crystal & space group & case & theory & remark & result \\
\hline
monoclinic Mn$_{3}$(AsO$_{4}$)$_{2}$ & P2$_{1}$/c & - & hybrid DFT (HSE06) & - & calculated bandgap energy 3.20 eV \\
orthorhombic Ba$_{2}$PbSi$_{2}$O$_{6}$(SO$_{4}$) & Pnma & - & DFT (r2SCAN) & - & ΔH$_{f}$ -2.69 eV per atom \\
monoclinic U$_{3}$F$_{12}$·H$_{2}$O & Cm & - & r2SCAN+U & - & DOS effective mass m$_{d}$* of the conduction band 12 mₑ; effective density of states for electrons at room temperature 1e+21 cm⁻³; energy separation to the next conduction band of the same spin 0.03 eV; ΔE from CBM to opposite-spin CBM 1.04 eV; hole density-of-states effective mass 16 mₑ; VB effective density of states at room temperature 1.6e+21 cm⁻³ \\
hexagonal BaRh$_{2}$Sn & P6$_{3}$/mmc & 119Sn Mössbauer spectrum & DFT (r2SCAN) & - & δ(Sn) relative to CaSnO$_{3}$ or SnO$_{2}$ 1.66 mm/s; Sn quadrupole splitting -1.62 mm/s; principal EFG component V$_{zz}$ at the Sn site 19.6 ×10²¹ V/m²; asymmetry parameter of the electric field gradient at Sn 0.00 \\
Nb12ZnIn3 & Pmmm & - & DFT (r2SCAN) & - & CIE 1976 lightness 81; a* value 4; CIELAB b* 1; chroma C* 4 \\
rhombohedral Fe$_{2}$Co$_{4}$AlSi & R$\bar{3}$m & - & DFT (r2SCAN) & - & nearest-neighbour bond length d(Co–Si) 2.39 Å; nearest-neighbour bond length d(Fe–Co) 2.41 Å; nearest-neighbour bond length d(Co–Al) 2.45 Å \\
YRh3Si2 & Imma & - & DFT (r2SCAN) & - & mean atoms-in-molecules (AIM) charge on Y 1.81 e; mean atoms-in-molecules (AIM) charge on Rh -0.99 e; mean atoms-in-molecules (AIM) charge on Si 0.57 e \\
triclinic C$_{6}$H$_{5}$Cl$_{3}$KNO$_{5}$Ru & P$\bar{1}$ & - & r2SCAN+rVV10 & - & principal EFG component V$_{zz}$ at the K site 1.44 ×10²¹ V/m²; asymmetry parameter of the electric field gradient at K 0.52; magnitude of the K quadrupole coupling constant 2.10 MHz; maximum potassium nuclear quadrupole resonance (NQR) frequency 1.10 MHz; principal EFG component V$_{zz}$ at the Ru site 3.30 ×10²¹ V/m²; asymmetry parameter of the electric field gradient at Ru 0.36 \\
Al2Cu2PtRu & Fmm2 & at the lattice parameters of RuCoCu2Al2 & vdW-DF & - & electronic DOS in a window of about ±0.2 eV centered on the Fermi energy 0.746 states/eV per atom \\
tetragonal Cs$_{2}$CdGeSe$_{4}$ & I$\bar{4}$2m & - & hybrid DFT (HSE06) & - & calculated bandgap energy 2.79 eV \\
ZrNi4As2 & P42/mnm & - & DFT (r2SCAN) & - & net magnetic moment μ 0.08 Bohr magnetons per atom \\
monoclinic AgGeSbO$_{5}$ & C2/c & Ge-site vacancy (VGe), in the growth limit that most favours this defect & r2SCAN with HSE06 band edges & - & formation energy at the VBM for charge state -4 12.23 eV \\
triclinic C$_{6}$H$_{10}$N$_{20}$O$_{6}$ & P$\bar{1}$ & - & r2SCAN+rVV10 & - & nearest-neighbour bond length d(H–N) 1.01 Å; nearest-neighbour bond length d(O–N) 1.22 Å; nearest-neighbour bond length d(C–N) 1.31 Å; minimum N–N interatomic distance 1.31 Å \\
tetragonal BaCu$_{4}$VO(PO$_{4}$)$_{4}$ & P42$_{1}$2 & - & r2SCAN+U & - & energy above hull (E$_{hull}$) 0.0 meV per atom; density ρ 4.24 g/cc \\
monoclinic Y$_{4}$Sc$_{7}$ZrO$_{16}$ & Pm & - & DFT (r2SCAN) & - & calculated bandgap energy 0.00 eV \\
hexagonal Hf$_{2}$PbC & P6$_{3}$/mmc & - & hybrid DFT (HSE06) & - & electronic DOS in a window of about ±0.2 eV centered on the Fermi energy 0.319 states/eV per atom \\
tetragonal MgPd$_{3}$Al$_{2}$ & P4/mmm & - & DFT (r2SCAN) & - & stiffness coefficient c$_{11}$ 181 GPa; stiffness coefficient c$_{12}$ 122 GPa; stiffness coefficient c$_{13}$ 108 GPa; stiffness coefficient c$_{33}$ 167 GPa; stiffness coefficient c$_{44}$ 78.0 GPa; stiffness coefficient c$_{66}$ 74.6 GPa \\
rhombohedral CsBiS$_{2}$ & R3m & - & r2SCAN+D4 & - & average electronic part of the relative permittivity 6.942; static refractive index n(0) averaged over directions 2.635 \\
trigonal Ir$_{2}$Zn$_{3}$Sn$_{5}$ & P3 & - & DFT (r2SCAN) & - & average volume per atom 21.7 A^3/atom \\
TaNbRuPt & Pmmm & 99Ru Mössbauer spectrum & DFT (r2SCAN) & - & Ru Mössbauer isomer shift with respect to ruthenium metal -0.07 mm/s; eQV_zz(Ru) 0.12 mm/s; principal EFG component V$_{zz}$ at the Ru site 1.58 ×10²¹ V/m²; asymmetry parameter of the electric field gradient at Ru 0.56 \\
Ni2Ga3 on Si(111) & - & - & DFT (r2SCAN) & - & γ$_{int}$ 0.55 J/m2 \\
rhombohedral YCo$_{2}$Si$_{4}$ & R$\bar{3}$m & - & DFT (r2SCAN) & - & net magnetic moment μ 0.00 Bohr magnetons per atom \\
Fe2Sc3B2N3 & I4/mmm & - & DFT (r2SCAN) & - & average interband contribution to Im(ε) in the 800–2500 nm range 15 \\
orthorhombic ZnAlON & Pca2$_{1}$ & (010) slab & DFT (r2SCAN) & - & surface ionization energy 5.77 eV \\
monoclinic C$_{5}$H$_{6}$O$_{2}$S$_{3}$Se & P2$_{1}$/c & - & r2SCAN+rVV10 & - & per-atom electron population of the occupied C(2p) states 2.8; carbon 2p band centre (filled states only, valence band top at zero) -5.82 eV; per-atom electron population of the occupied H(1s) states 0.6; hydrogen 1s band centre (filled states only, valence band top at zero) -6.40 eV; per-atom electron population of the occupied O(2p) states 4.8; oxygen 2p band centre (filled states only, valence band top at zero) -4.04 eV \\
Mg3MoN4 & Pmn21 & - & DFT (r2SCAN) & - & rms displacement of N along one axis at 0 K 5.3 pm; rms displacement of N along one axis at room temperature 7.3 pm; rms displacement of Mg along one axis at 0 K 5.1 pm; rms displacement of Mg along one axis at room temperature 7.6 pm; rms displacement of Mo along one axis at 0 K 3.0 pm; rms displacement of Mo along one axis at room temperature 5.5 pm \\
tetragonal CoNi$_{2}$Ga$_{3}$ & P4/mmm & at p = 6 GPa & hybrid DFT (HSE06) & - & calculated bandgap energy 0.00 eV \\
triclinic KAg$_{2}$MnCl$_{8}$ & P$\bar{1}$ & - & r2SCAN+U+rVV10 & - & effective mass of holes in the [1$\bar{1}$$\bar{1}$] direction 1.4 mₑ; hole effective mass along a direction 23° from [111] 3.6 mₑ \\
rhombohedral Co$_{2}$ScSnO$_{6}$ & R3 & 119Sn Mössbauer spectrum & DFT (r2SCAN) & - & δ(Sn) relative to CaSnO$_{3}$ or SnO$_{2}$ 0.27 mm/s; Sn quadrupole splitting -0.36 mm/s; principal EFG component V$_{zz}$ at the Sn site 4.39 ×10²¹ V/m²; asymmetry parameter of the electric field gradient at Sn 0.00 \\
kesterite CZGeS & I-4, tetragonal & holes in the valence band & HSE06 with spin–orbit coupling & - & Seebeck coefficient at room temperature and a carrier concentration of 1e+18 cm⁻³ 556 uV/K; Seebeck coefficient at room temperature and a carrier concentration of 1e+19 cm⁻³ 363 uV/K; Seebeck coefficient at room temperature and a carrier concentration of 1e+20 cm⁻³ 197 uV/K; Seebeck coefficient at room temperature and a carrier concentration of 1e+21 cm⁻³ 70 uV/K \\
tetragonal Cs$_{2}$USCl$_{5}$ & I4mm & - & r2SCAN+U & - & DOS effective mass m$_{d}$* of the conduction band 14 mₑ; effective density of states for electrons at room temperature 1.3e+21 cm⁻³; energy separation to the next conduction band of the same spin 0.00 eV; effective hole mass 5.4 mₑ; hole density-of-states effective mass 6.6 mₑ; VB effective density of states at room temperature 4.2e+20 cm⁻³ \\
rhombohedral In$_{4}$Se$_{3}$S & R3m & - & optB86b-vdW & doubtful: it includes the strain energy of another functional's geometry & ΔH$_{f}$ -0.51 eV per atom \\